| formula | space group | case | method | result |
|---|---|---|---|---|
| thenardite-type silver sulphate | - | (001) facet, outermost layer 2 O, subsurface Ag2S, from the bulk band edges | r2SCAN | surface electron affinity 4.56 eV |
| tetragonal Zr5Fe4Ir | P4/mmm, No. 123 | - | r2SCAN | log moment slope with log volume 2.91 |